DFT results

r2SCAN gives ZnNaPO4 [P21/c] a mean Bader charge (Na) of 0.90 e, a mean Bader charge (Zn) of 1.40 e, a mean Bader charge (P) of 3.87 e and a mean Bader charge (O) of -1.54 e.